Computed values

compound & symmetry & system & theory & result & measured \\
\hline
β-SnS & Cmcm & - & optB86b-vdW & volumetric mass density 5.23 g/cm3; E$_{compound}$ − E$_{competing}$ phases 11 meV per atom & SnS (orthorhombic, Pnma): density = 5.08 g/cm³ \\
RbNa$_2$Nb$_3$O$_9$ & Pmc2$_1$ & - & DFT-r2SCAN & ion-clamped dielectric constant (r²SCAN) 4.85 & - \\
AcPd$_2$Ge$_2$ & I4/mmm & - & DFT-r2SCAN & enthalpy of formation -0.85 eV/atom & - \\
GaSe & C2/m & - & HSE06+D3 & E$_{compound}$ − E$_{competing}$ phases 20 meV per atom & - \\
FeCrO$_3$ & R$\bar{3}$ & transition: Curie & r2SCAN+U fit to orders & Curie–Weiss temperature Θ$_{CW}$ from exchange parameters fitted to magnetic orderings -552 K; magnon band width W$_{mag}$ (fit to spin configurations) 96 meV; spin-wave stiffness constant from a fit to the energies of magnetic configurations 471 meV Å² & - \\
MgZnO2 & P3m1 & - & DFT-PBEsol & softest optical mode frequency at q = 0 (negative if unstable) 131.1 cm^-1; direction-averaged lattice contribution to the thermal conductivity at 300 K 42.00 W/mK; κ$_L$ perpendicular to c at 300 K 46.57 W/mK; κ$_L$,c(300 K) 32.87 W/mK; Tr(κ$_L$)/3 at 300 K with zero isotopic mass variance 45.74 W/mK & - \\
BaPbCl$_4$ & P4/mmm & - & DFT-r2SCAN & theoretical smallest direct gap 4.05 eV & - \\
MoNb2CN2 & P3m1 & - & PET-MAD-S 1.6 (machine-learned potential) & softest optical mode frequency at q = 0 (negative if unstable) 160.9 cm^-1 & - \\